| crystal | space group | system | method | remark | result | experiment |
|---|---|---|---|---|---|---|
| 1T-TiTe$_2$ | P$\bar{3}$m1 | - | DFT-r2SCAN | - | rms electron speed at E$_F$ 0.40 ×10⁶ m/s; total DOS at the Fermi level (both spins) 0.39 per eV per atom; electron–phonon mass-enhancement parameter λ 0.29; electron–phonon transport coupling constant λ$_{tr}$ 0.46; λ$_{tr}$-weighted median phonon energy 15 meV; ħω_ph at 50% of cumulative ρ(77 K) 14 meV | - |
| FeCoPt | P63/mmc | - | DFT-r2SCAN | - | abs(m$_{spin}$) on Fe (SOC) 3.11 μ_B; abs(m$_{spin}$) on Co (SOC) 1.95 μ_B; abs(m$_{spin}$) on Pt (SOC) 0.40 μ_B; spin contribution to the total magnetic moment with SOC 5.21 μB per formula unit | - |
| KNa2LaI6 | R3 | +1% biaxial strain in the (0001) plane | DFT-PBEsol | - | lowest zone-center optical phonon frequency (negative if imaginary) 27.35 cm-1; mean electronic dielectric constant ε$_∞$ 3.525; static refractive index n(0) averaged over directions 1.877; optical birefringence (extraordinary minus ordinary) 0.008 | - |
| K3CeY2Se6 | C2/m | at 300 K | r2SCAN+rVV10 | - | median group velocity of heat-carrying phonons along the direction of lowest thermal conductivity 0.94 km s⁻¹; κ-weighted median phonon lifetime for transport along the least conductive direction 10 ps | - |
| P$_4$O$_6$ | I$\bar{4}$ | - | r2SCAN+rVV10 | - | calculated density 2.21 g/cm3; cohesive energy E$_c$ 4.74 eV per atom | P4O6 (P21/m): cohesive energy 4393.7 kJ/mol (enthalpy of atomisation at 298 K); P4O6 (monoclinic, P21/m): density 2.13 g/cm³ |
| WZn$_2$MgN$_4$ | I$\bar{4}$2m | - | DFT-PBEsol | - | static refractive index n(0) averaged over directions 2.534; optical birefringence (extraordinary minus ordinary) 0.189 | - |
| P-3m1 AgScSe2(10-12) on C2/c Al2Ge2O7(100) | - | - | r2SCAN+rVV10 with HSE06 band edges | - | E$_v$(film) - E$_v$(substrate) 3.28 eV; E$_c$(film) - E$_c$(substrate) -1.03 eV | - |
| PdPtTe$_3$Se | P3m1 | 2D sheet, 2 layers | HSE06+D3(BJ) | - | density of states within about 0.2 eV of the Fermi energy 0.401 states/eV per atom | - |
| triclinic WO$_3$ | P$\bar{1}$ | - | r2SCAN shifted to the HSE06 gap | - | n$_∞$ 2.28; high-frequency relative permittivity 5.18; index of refraction at 589 nm 2.38; long-wavelength birefringence 0.106; birefringence Δn at 589 nm 0.142; reciprocal dispersive power 16 | WO3 (P21/c): refractive index 2.5 (single crystal, 298 K, mean of principal indices, modified Chaulnes method), electronic permittivity 5 (300 K), size of the birefringence 0.42 (single crystal, 298 K, maximum birefringence, modified Chaulnes method) |
| Al$_2$MoTi$_2$ | C2/m | - | DFT-r2SCAN | - | ħω_p 3.26 eV; rms Fermi velocity ⟨v_F²⟩^(1/2) 3.11 ×10⁵ m/s; figure of merit ρ$_{0λ}$ 15.7 ×10⁻¹⁶ Ω m²; smallest intraband plasma frequency 2.90 eV; ω$_p$,max 3.72 eV; ρ$_{0λ}$ along the best axis 12.1 ×10⁻¹⁶ Ω m² | - |
| Heusler InZrPd$_2$ | - | on the r2SCAN structure | RPA | - | atomization energy per atom 4.66 eV per atom | - |
| CuMgCsSe$_2$ | Cmme | - | rev-vdW-DF2 | doubtful | m$_h$* (harmonic average over directions) 1.061 m₀ | - |